Calculated properties

Zr3TiMn8 (P1) / DFT (r2SCAN) / largest spin moment within a sphere 3.25 μB
ThCa$_{2}$Si$_{8}$O$_{20}$ (No. 97), calcium-site lanthanum (La$_{\mathrm{Ca}}$), defect formation energy minimized over growth conditions / r2SCAN with HSE06 band edges (remark: further charges may be stable) / formation energy with Fermi level in mid gap -0.62 eV
Ga2Te2S (Cc) / r2SCAN+rVV10 / energy above hull 52 meV/atom / cohesive energy 3.31 eV/atom / density 4.93 g/cm³ / formation energy with spin-orbit coupling -0.479 eV/atom
Cd4SeS3 (R3m), S on Se's site, in the growth that favours it most / r2SCAN+rVV10 with HSE06 band edges / formation energy with Fermi level at valence band top (charge +1) 0.37 eV / formation energy with Fermi level at valence band top (charge 0) -0.07 eV
Fe$_{2}$ThC$_{2}$ (No. 139) / DFT (r2SCAN) / formation energy -0.1 eV/atom
R-3c AlF3(01-12) on Cmc21 Si2N2O(110) / r2SCAN+rVV10 / work of separation 1.44 J/m² / shortest distance across 1.74 Å / interface dipole 1.75 eV
AsSe$_{2}$ (No. 5), calculated at 300 K / r2SCAN+rVV10 / cubic forces at classical thermal displacements percent of harmonic 17 / four phonon percent of heat carrying phonons scattering 16 / tunnelling percent of conductivity 11
TiZr$_{3}$Hf$_{4}$ (No. 25) / DFT (r2SCAN) / electrons per atom (filled shells, Hf 5d) 3.0 / band centre from the Fermi level (filled shells, Hf 5d) -1.58 eV / electrons per atom (filled shells, Zr 4d) 3.3 / band centre from the Fermi level (filled shells, Zr 4d) -1.53 eV / electrons per atom (filled shells, Ti 3d) 2.9 / band centre from the Fermi level (filled shells, Ti 3d) -1.19 eV
TiLa$_{2}$SrN$_{4}$ (No. 63) / DFT (r2SCAN) / volume 18 Å³/atom
WNi2Pt2 (C2/m) / DFT (r2SCAN) (remark: metallic, and in good metals electrons carry most of the heat) / bulk over shear modulus 2.59 / longitudinal sound speed 4.95 km/s / transverse sound speed 2.50 km/s / mean sound speed 2.81 km/s / Debye temperature 352 K / minimum lattice thermal conductivity 0.98 W/(m K)
TaMg$_{2}$N$_{3}$ (No. 36) / PBE0 / volume 13 Å³/atom
Sr8Pt2In (C2/m) / DFT (r2SCAN) / states at the Fermi level 0.81 per eV per atom
rhombohedral tungsten(IV) sulfide, sulfur-site fluorine (F$_{\mathrm{S}}$), Wyck. 3a, frac. coords. 0 0 0.42 / r2SCAN+rVV10 with HSE06 band edges / zero phonon line (electron capture at charge +1) 0.82 eV / relaxation energy (electron capture at charge +1) 0.35 eV / mean phonon energy (electron capture at charge +1) 23 meV / lower bound on the Huang Rhys factor (electron capture at charge +1) 15.5 / classical barrier to nonradiative capture (electron capture at charge +1) 0.15 eV / emission peak if radiative (electron capture at charge +1) 0.46 eV
K3Tl3SnO8 (R-3m) / DFT (r2SCAN) / mean Bader basin volume (K) 18.8 Å³ / mean Bader basin volume (Tl) 16.6 Å³ / mean Bader basin volume (Sn) 10.4 Å³ / mean Bader basin volume (O) 15.1 Å³
GaBaAsO (No. 186), p-type conduction / HSE06 with spin–orbit coupling / Seebeck coefficient at 300 K (doping 1e+18 per cm³) 391 μV/K / Seebeck coefficient at 300 K (doping 1e+19 per cm³) 207 μV/K / Seebeck coefficient at 300 K (doping 1e+20 per cm³) 89 μV/K / Seebeck coefficient at 300 K (doping 1e+21 per cm³) 44 μV/K
SnZnLi$_{2}$Se$_{2}$Te$_{2}$ (No. 5) / DFT (r2SCAN) (remark: without LO-TO splitting) / highest zone-center phonon frequency 351 cm-1